Computed values

1. RbLaSiTe₄ (P2₁/m): r2SCAN+rVV10 avg. Bader charge (Rb) 0.82 e, avg. Bader charge (La) 1.76 e, avg. Bader charge (Si) 0.96 e, avg. Bader charge (Te) -0.88 e
2. Sc₂HfRu₃Si₃ (Amm2): r2SCAN stiffness coefficient c44 114 GPa, stiffness coefficient c55 137 GPa, stiffness coefficient c66 135 GPa
3. ordered Al₂CSe₀.₅S₀.₅ (I4̄), substitutional silicon impurity at the aluminum site: r2SCAN with HSE06 band edges ε(1+/0) − Ev 2.24 eV, Ec − ε(1+/0) 0.04 eV
4. Li₂PdGa (F4̄3m): r2SCAN (remark: without LO-TO splitting) highest Γ-point phonon frequency 421 1/cm
5. Ba2Cu3O5 (Immm): r2SCAN modulus of rigidity 50.3 GPa, Young's modulus of elasticity 131 GPa, Poisson's ratio ν 0.30, mass density 6.56 g/cm3, inverse volume compressibility 109 GPa, universal anisotropy index A^U 0.61
6. MgNi₂Ga (P6₃/mmc): PBEsol formation enthalpy -0.31 eV atom⁻¹
7. TmCrB₄ (Pbam): r2SCAN ωp 0.69 eV, Fermi velocity vF (rms) 2.31 ×10⁵ m/s, resistivity–mean free path product (ρλ) 250 ×10⁻¹⁶ Ω m², lowest plasma frequency ωp 0.59 eV, largest principal plasma frequency 0.76 eV, resistivity scaling figure of merit ρλ for the best axis 199 ×10⁻¹⁶ Ω m²
8. ScAl₃N₄ (010) [Cm] [wurtzite (11-20)] with an YGa₂ (101̄1) [P6/mmm] overlayer: r2SCAN+rVV10 d_min (film–substrate) 2.04 Å, interface dipole potential 1.09 eV
9. non-crystalline Lu-Hf-Ti-O (cation ratio Lu:Hf:Ti = 37:34:29): r2SCAN+rVV10 (remark: a learned potential made the glass) ρ 7.73 g/cm3
10. 4H-carborundum (P6₃mc), defect pair of a substitutional titanium impurity at the silicon site and a substitutional chlorine impurity at the carbon site: HSE06 (remark: another spin is within 0.1 eV) total magnetic moment in charge state +1 2 μB, total magnetic moment in charge state 0 1 μB, total magnetic moment in charge state -1 2 μB
11. K2Pd(SO4)2 (P-1), at 300 K: r2SCAN phonon frequency below which 90% of the heat is carried for a grain size of 100 nm 307 1/cm
12. Sr₂CaO₃ (P3̄m1), substitutional europium impurity at the calcium site, under the most favorable growth conditions for the defect: r2SCAN with HSE06 band edges defect formation energy at the valence band maximum (q = +2) -3.64 eV, defect formation energy at the valence band maximum (q = +1) -3.11 eV, defect formation energy at the valence band maximum (q = 0) 0.01 eV
13. Ba₅Cr₅O₁₄ (C2/m): r2SCAN+U energy above hull (E_hull) 0.0 meV per atom, mass density 5.71 g/cm3
14. AgCuIn₂S₄ (I4̄2m): r2SCAN average high-frequency dielectric constant ε∞ 8.42
15. MoTe₂ (001) [P2₁/m] with a CoSi₂ (110) [Fm3̄m] overlayer: r2SCAN+rVV10 interfacial work of separation 0.667 J/m2, d_min (film–substrate) 2.52 Å, work function of the film minus that of the substrate 0.339 eV
16. LaYCo2 (Pmc21): r2SCAN electron occupation of the 3d subshell per cobalt atom 7.8, barycentre of the filled part of the Co 3d band referenced to the Fermi energy -2.22 eV
17. Ba₂Ga₂SiO₇ (P2₁), (100) facet, top layer a half layer of Ba, then O: r2SCAN change in distance of the outermost Ba atoms from the slab midplane on relaxation -0.44 Å
18. LaYSb₂ (R3̄m): r2SCAN+rVV10 stiffness coefficient c11 107 GPa, stiffness coefficient c12 31.3 GPa, stiffness coefficient c13 45.2 GPa, stiffness coefficient c33 93.2 GPa, stiffness coefficient c44 51.5 GPa, stiffness coefficient c14 19.8 GPa
19. antiperovskite Mg₃BiN, temperature: 600, bands: hse06, carriers: holes, doping: 19: strained cells' levels (r2SCAN, without spin-orbit coupling) hole deformation potential 2.0 eV
20. BaSm2Ti3O10 (Cmcm): r2SCAN atomic volume 12.9 A^3/atom
21. ZnAl₂TeSe₃ (P1), temp. 300 K: r2SCAN+rVV10 wavenumber below which vibrational modes carry 50% of the heat current 41 1/cm, wavenumber below which vibrational modes carry 90% of the heat current 76 1/cm
22. Y₂Sb (I4/mmm), (100) facet, t_film = 8.7 Å: SevenNet-0 (machine-learned potential) surface energy per unit area 0.64 J/m2
23. wurtzite indium monophosphide (P6₃mc), -0.8% isotropic strain within the (101̄0) plane: r2SCAN strain energy Es 1.346 meV per atom, average of the two in-plane principal stresses (tension taken as positive) -1.052 GPa
24. Sc5Mg2 (I4/mmm): r2SCAN ρλ figure of merit along the worst transport axis 205 ×10⁻¹⁶ Ω m², current spin polarization -9 %